Computed values

BiSc₃B₄O₁₂ (space group R32), electron transport; HSE06 + SOC; highest power factor over relaxation time (300 K) 8.6 ×10¹⁰ W/(m K² s); highest power factor over relaxation time (600 K) 13 ×10¹⁰ W/(m K² s); highest power factor over relaxation time (900 K) 14 ×10¹⁰ W/(m K² s)
CoAsO₄ (space group I4₁md), hole carriers; r²SCAN+U + SOC; highest power factor over relaxation time (300 K) 15 ×10¹⁰ W/(m K² s); highest power factor over relaxation time (600 K) 29 ×10¹⁰ W/(m K² s); highest power factor over relaxation time (900 K) 32 ×10¹⁰ W/(m K² s)